{"formula": "TiNb3C4", "sg": "Cmmm", "xc": "r2SCAN meta-GGA", "energy above the hull (EAH) [meV/atom]": 1, "cohesive energy (E_coh) [eV atom⁻¹]": 7.55, "density of states at the Fermi level [per eV per atom]": 0.36, "bare Sommerfeld coefficient [mJ/(mol K²)]": 6.72, "mass density [g/cc]": 7.08}
{"formula": "Ti2Ga2Al", "sg": "P4/m", "xc": "r2SCAN meta-GGA", "energy above the hull (EAH) [meV/atom]": 8, "cohesive energy (E_coh) [eV atom⁻¹]": 4.22, "density of states at the Fermi level [per eV per atom]": 0.55, "bare Sommerfeld coefficient [mJ/(mol K²)]": 6.50, "mass density [g/cc]": 5.60}
{"formula": "Hf2TaVGe2", "sg": "Immm", "xc": "r2SCAN meta-GGA", "energy above the hull (EAH) [meV/atom]": 0.0, "cohesive energy (E_coh) [eV atom⁻¹]": 6.19, "density of states at the Fermi level [per eV per atom]": 0.41, "bare Sommerfeld coefficient [mJ/(mol K²)]": 5.76, "mass density [g/cc]": 11.78, "SOC-corrected formation energy [eV atom⁻¹]": -0.671}
{"formula": "Ca2MnPd4Ge3", "sg": "P-4m2", "xc": "r2SCAN meta-GGA", "energy above the hull (EAH) [meV/atom]": 50, "cohesive energy (E_coh) [eV atom⁻¹]": 4.23, "density of states at the Fermi level [per eV per atom]": 0.48, "bare Sommerfeld coefficient [mJ/(mol K²)]": 11.4, "mass density [g/cc]": 6.90}
{"formula": "RhPtBi2", "sg": "Pm", "xc": "r2SCAN meta-GGA", "energy above the hull (EAH) [meV/atom]": 97, "cohesive energy (E_coh) [eV atom⁻¹]": 4.06, "density of states at the Fermi level [per eV per atom]": 0.45, "bare Sommerfeld coefficient [mJ/(mol K²)]": 4.28, "mass density [g/cc]": 14.07, "SOC-corrected formation energy [eV atom⁻¹]": -0.038}
{"formula": "Ag7Au3In2", "sg": "Cmmm", "xc": "r2SCAN meta-GGA", "energy above the hull (EAH) [meV/atom]": 101, "cohesive energy (E_coh) [eV atom⁻¹]": 2.95, "density of states at the Fermi level [per eV per atom]": 0.27, "bare Sommerfeld coefficient [mJ/(mol K²)]": 7.6, "mass density [g/cc]": 11.07, "SOC-corrected formation energy [eV atom⁻¹]": -0.016}
{"formula": "InSn2Bi", "sg": "P4/mmm", "xc": "r2SCAN+rVV10", "energy above the hull (EAH) [meV/atom]": 162, "cohesive energy (E_coh) [eV atom⁻¹]": 2.89, "density of states at the Fermi level [per eV per atom]": 0.39, "bare Sommerfeld coefficient [mJ/(mol K²)]": 3.72, "mass density [g/cc]": 8.34, "SOC-corrected formation energy [eV atom⁻¹]": 0.146}
{"formula": "Mn4SbSe8", "sg": "R-3m", "xc": "r2SCAN meta-GGA", "energy above the hull (EAH) [meV/atom]": 52, "cohesive energy (E_coh) [eV atom⁻¹]": 3.35, "density of states at the Fermi level [per eV per atom]": 0.28, "bare Sommerfeld coefficient [mJ/(mol K²)]": 8.6, "mass density [g/cc]": 5.21, "SOC-corrected formation energy [eV atom⁻¹]": -0.608}
{"formula": "Rb3AgPd2F9", "sg": "P-3m1", "xc": "r2SCAN meta-GGA", "energy above the hull (EAH) [meV/atom]": 13, "cohesive energy (E_coh) [eV atom⁻¹]": 3.54, "density of states at the Fermi level [per eV per atom]": 0.21, "bare Sommerfeld coefficient [mJ/(mol K²)]": 7.3, "mass density [g/cc]": 5.14}
{"formula": "Mn3Nb(PO4)6", "sg": "R3", "xc": "r2SCAN+U", "energy above the hull (EAH) [meV/atom]": 44, "density of states at the Fermi level [per eV per atom]": 0.36, "bare Sommerfeld coefficient [mJ/(mol K²)]": 28.9, "mass density [g/cc]": 3.25}
{"formula": "CaRh2In3", "sg": "Cmcm", "xc": "r2SCAN meta-GGA", "energy above the hull (EAH) [meV/atom]": 49, "cohesive energy (E_coh) [eV atom⁻¹]": 3.91, "density of states at the Fermi level [per eV per atom]": 0.49, "bare Sommerfeld coefficient [mJ/(mol K²)]": 6.90, "mass density [g/cc]": 7.74}
{"formula": "V6AuAl5", "sg": "Immm", "xc": "r2SCAN meta-GGA", "energy above the hull (EAH) [meV/atom]": 0.0, "cohesive energy (E_coh) [eV atom⁻¹]": 4.48, "density of states at the Fermi level [per eV per atom]": 0.26, "bare Sommerfeld coefficient [mJ/(mol K²)]": 7.3, "mass density [g/cc]": 5.98, "SOC-corrected formation energy [eV atom⁻¹]": -0.374}